First-principles data

- MoNbCa$_2$O$_6$ [P2$_1$/c, no. 14]: r²SCAN+U magnetic moment 0.00 μB per atom
- SnTl$_2$As$_2$Se$_6$ [P-3, no. 147]: r²SCAN+rVV10 electron density of states mass 0.40 m_e, effective density of conduction states at 300 K 6.3e+18 per cm³, distance to the next conduction band 1.03 eV, hole mass 0.87 m_e, hole density of states mass 3.6 m_e, effective density of valence states at 300 K 1.7e+20 per cm³
- junction between PbHfO$_3$ and Ca$_{0.5}$Ba$_{0.5}$HfO$_3$ on a (001) PrScO$_3$ substrate: a dielectric-dependent hybrid with spin–orbit coupling hole barrier from the first layer into the second 1.323 eV, calculated first layer's gap 3.424 eV, calculated second layer's gap 5.987 eV
- AlGa$_3$N$_3$P [R3m, no. 160]: HLE17 electron effective mass 0.16 electron masses
- AuGaAl [F-43m]: r2SCAN meta-GGA plasma frequency 8.11 eV, rms Fermi velocity 12.9 ×10⁵ m/s, resistivity times mean free path 10.0 ×10⁻¹⁶ Ω m²
- MnCa$_3$O$_4$ [Cmmm, no. 65]: r²SCAN+U electron effective mass 0.84 electron masses
- HgNO$_3$I [Pnma, no. 62], p-type transport: r²SCAN with spin–orbit coupling (remark: The holes are so heavy that they may hop rather than move in bands, which the calculation assumes) Seebeck coefficient at 300 K (doping 1e+18 per cm³) 723 μV/K, Seebeck coefficient at 300 K (doping 1e+19 per cm³) 525 μV/K, Seebeck coefficient at 300 K (doping 1e+20 per cm³) 330 μV/K, Seebeck coefficient at 300 K (doping 1e+21 per cm³) 154 μV/K
- Al$_{0.622}$In$_{0.378}$As [F-43m, no. 216], random solid solution: HSE06 hybrid DFT gaps to the conduction edge at other points (X) 2.06 eV
- Mg2GeSe4 [Fd-3m], +0.75% biaxial strain in the (001) plane: LC-ωPBE calculated band gap 5.05 eV; vs measured: unstrained Mg2GeSe4 (orthorhombic, Pnma): band gap = 2.02 eV (single crystal)
- cubic Cu$_3$B$_7$O$_{13}$I boracite: r2SCAN meta-GGA electron density of states mass 23 m_e, effective density of conduction states at 300 K 2.8e+21 per cm³, distance to the next conduction band of its spin 0.00 eV, hole mass 1.5 m_e, hole density of states mass 5.1 m_e, effective density of valence states at 300 K 2.9e+20 per cm³
- ScYSe$_3$ [C2/m, no. 12], yttrium vacancy: r²SCAN+rVV10 with HSE06 band edges (remark: further charges may be stable) transition level above valence band (+1/-1) 0.35 eV, transition level below conduction band (+1/-1) 1.09 eV, transition level above valence band (-1/-3) 0.76 eV, transition level below conduction band (-1/-3) 0.68 eV
- Pt$_2$Sr$_3$P$_4$ [C2/m, no. 12]: r2SCAN meta-GGA states at the Fermi level per eV per atom of its element (Sr 4d) 0.27, states at the Fermi level per eV per atom of its element (Pt 5d) 0.40, states at the Fermi level per eV per atom of its element (P 3p) 0.41
- PbLaCoSbO6 [Pc]: r²SCAN+U electrons per atom (filled shells, Sb 5p) 1.0, band centre from the valence band top (filled shells, Sb 5p) -5.31 eV, electrons per atom (filled shells, O 2p) 5.0, band centre from the valence band top (filled shells, O 2p) -2.87 eV
- ZrNbSi2Bi2 [P4mm], +1.2% uniaxial strain along [001]: SCAN (remark: doubtful) density of states within about 0.2 eV of the Fermi level 0.299 states/eV per atom
- Sr$_6$As$_3$N [P2$_1$/c, no. 14]: r²SCAN with spin–orbit coupling r2SCAN gap with the coupling 1.09 eV
- Sc$_2$GeTe [P6$_3$/mmc, no. 194]: HSE06 hybrid DFT (remark: doubtful: it includes the strain energy of another functional's geometry) formation energy -1.21 eV per atom
- ZrCuI$_6$ [C2, no. 5]: r²SCAN+rVV10 energy above hull 35 meV/atom, cohesive energy 3.05 eV/atom, density 4.95 g/cm³, formation energy with spin-orbit coupling -0.681 eV/atom
- SF$_7$B [P2$_1$/m, no. 11]: HSE06+D3 magnetic moment 0.00 μB per atom
- GaPbF$_5$ [C2/c, no. 15]: DFT (PBEsol) onset of strong absorption (10 per μm) 5.146 eV, reflectance at 589 nm 6.553 %, refractive index at 589 nm 1.688, extinction coefficient at 589 nm 0.000, refractive index at 193 nm 2.043, extinction coefficient at 193 nm 0.463
- Y$_2$SrO$_4$ [Fd-3m, no. 227], mobile electrons: r²SCAN with spin–orbit coupling Seebeck coefficient at 300 K (doping 1e+18 per cm³) -396 μV/K, Seebeck coefficient at 300 K (doping 1e+19 per cm³) -206 μV/K, Seebeck coefficient at 300 K (doping 1e+20 per cm³) -65 μV/K, Seebeck coefficient at 300 K (doping 1e+21 per cm³) -35 μV/K
- GeVTe$_3$ [R-3, no. 148]: r²SCAN+rVV10 calculated layer band gap 0.26 eV, calculated layer least direct gap 0.28 eV, calculated layer band gap with spin-orbit coupling 0.05 eV
- amorphous In47Ga37Zn16 oxide: r²SCAN+rVV10 (remark: a learned potential made the glass) harmonic heat capacity (100 K) 0.187 J/(g K), harmonic heat capacity (150 K) 0.270 J/(g K), harmonic heat capacity (200 K) 0.334 J/(g K), harmonic heat capacity (250 K) 0.381 J/(g K), harmonic heat capacity (300 K) 0.415 J/(g K), harmonic heat capacity (400 K) 0.458 J/(g K)
- MgAgYF$_6$ [P4$_2$nm, no. 102]: r2SCAN meta-GGA (remark: signs depend on the cell's orientation) second-harmonic coefficient (d33) -0.20 pm/V, second-harmonic coefficient (d31) 0.01 pm/V
- ZnRhTb [Pnma, no. 62], dilute-limit Mn incorporation: r2SCAN meta-GGA (remark: it replaces Zn; 4f moments left out) heat of solution at saturation -0.01 eV, change of volume 2.4 Å³ per solute atom, solute moment 4.0 μB
- BaPb8As6 [R-3]: r²SCAN+rVV10 band centre from the Fermi level (filled shells, As 4s) -10.58 eV, electrons per atom (filled shells, As 4p) 3.8, band centre from the Fermi level (filled shells, As 4p) -2.61 eV
- Cu(001)/BaO(001): r²SCAN+rVV10 spacing 2.46 Å
- Sr6NiPt [P-31c]: r2SCAN meta-GGA mean Bader charge (Sr) 0.91 e, mean Bader charge (Ni) -2.76 e, mean Bader charge (Pt) -2.68 e
- InB$_3$Sb$_2$As$_2$ [Amm2, no. 38]: r2SCAN meta-GGA density of states within about 0.2 eV of the Fermi level 0.166 states/eV per atom
- Fe$_2$B [Fddd, no. 70]: r2SCAN meta-GGA mean Bader charge (Fe) 0.35 e, mean Bader charge (B) -0.70 e
- Al$_{23}$Ni$_6$Gd$_4$ [C2/m, no. 12]: r2SCAN meta-GGA elastic constant (C46) 8.3 GPa
- InCo$_3$Mn$_2$ [Cmmm, no. 65]: PET-OMat-S (machine-learned potential) bulk modulus 154 GPa
- Hf$_6$O [P-31m, no. 162]: r2SCAN meta-GGA electrons per atom (filled shells, Hf 5d) 2.9, band centre from the Fermi level (filled shells, Hf 5d) -1.72 eV, electrons per atom (filled shells, O 2p) 4.8, band centre from the Fermi level (filled shells, O 2p) -7.40 eV